DFT results

compound; space group; system; functional; remark; result; experiment
C40 chromium disilicide; -; Si vacancy, Δμ at the growth limit of lowest defect ΔHf; r²SCAN with HSE06 band edges; further charges may be stable; formation energy for EF in the middle of the band gap 0.17 eV; -
chlorargyrite (silver(I) chloride); -; -; rev-vdW-DF2; -; formation energy -0.54 eV atom⁻¹; formation enthalpy = -127 kJ/mol (cubic, 298 K)
gallium(III) arsenide (GaAs); P63/mmc; constrained to the AlAs lattice; PBEsol; -; bulk resistivity at room temperature 21.1 μΩ·cm; -
Y3Fe2Ge4; C2/m; -; r²SCAN; metallic, and in good metals electrons carry most of the heat; "K/G 1.80; longitudinal wave speed cL 4.97 km/s; transverse wave speed cT 2.81 km/s; mean sound velocity vm 3.12 km/s; Debye characteristic temperature 346 K; minimal lattice thermal conductivity (k_min) 0.81 W/(m K)"; -
calcium chloride hydroxide (Ca(OH)Cl); P63mc; (11-20) surface plane, top layer Ca(OH)Cl, then Ca(OH)Cl, from the bulk band edges; r²SCAN; -; surface IP 6.88 eV; -
Sc2MoGe2; P4/mbm; -; r²SCAN; -; "Sc 3d PDOS at EF (states/eV/Sc atom) 0.39; Mo 4d PDOS at EF (states/eV/Mo atom) 0.75; Ge 4s PDOS at EF (states/eV/Ge atom) 0.002; Ge 4p PDOS at EF (states/eV/Ge atom) 0.052"; -
HfNI; R-3m; -; r²SCAN+SOC; The undoped crystal's own electrons and holes change the coefficient by 10 μV/K or more up to 10¹⁸ per cm³ at 900 K, and the second set's often at heavier doping and lower temperature too. Those values hang on the gap, and on giving electrons and holes the same relaxation time. r2SCAN usually makes a gap too narrow. HSE06 gives these bands a gap of 1.32 eV; "conductivity-to-relaxation-time ratio (undoped, a direction, 600 K) 0.0036 ×10¹⁸ per Ω m s; conductivity-to-relaxation-time ratio (undoped, a direction, 900 K) 0.088 ×10¹⁸ per Ω m s; undoped electrical conductivity over relaxation time along the c axis at 600 K 0.00031 ×10¹⁸ per Ω m s; undoped electrical conductivity over relaxation time along the c axis at 900 K 0.0061 ×10¹⁸ per Ω m s"; -
Pd2B(110) (Pnnm)/SnO2(110) (P42/mnm), coincidence cell 2; -; -; r²SCAN+rVV10 with HSE06 band edges; this method failed a lab check: a barrier's change between two metals on one substrate; "electron barrier height 0.0813 eV; hole barrier height 2.77 eV"; -
MgZrPd2; Fm-3m; (110) surface plane, 11.4 Å thick film; r²SCAN; -; E_vac − EF 3.88 eV; -
Ta3AlC; Cmcm; (001) surface plane, top layer Ta, then C; r²SCAN; -; E_vac − EF 4.18 eV; -
P21/c Co2Al9(101) on Pm-3n V3Sn(111); -; -; r²SCAN+rVV10; -; "ideal work of separation 4.01 J/m2; shortest distance across the interface 2.21 Å"; -
C17H15N5O2; P1; -; r²SCAN+SOC; -; r2SCAN band gap with spin-orbit coupling 1.90 eV; -
Zr2CoGe; Pmn21; -; r²SCAN; -; "dNN(Co–Ge) 2.51 Å; dNN(Zr–Co) 2.65 Å"; -
samarium calcium oxyborate (Ca4SmO(BO3)3); Cm; -; r²SCAN; -; "electron Fröhlich parameter αe 3.05; polaron binding energy for electrons 191 meV; polaron effective mass m*p (electron) 1.3 m_0; Fröhlich electron-phonon coupling parameter for holes 6.15; average LO phonon energy 60 meV"; -
Y2Pt3GaAl4; P-4m2; -; r²SCAN; -; N(EF) 0.56 per eV per atom; -
CuMg2InS4; I-42m; Cu vacancy; r²SCAN with HSE06 band edges; further charges may be stable; "(0/−1) charge transition level above the VBM 0.45 eV; (0/−1) charge transition level below the CBM 1.96 eV"; -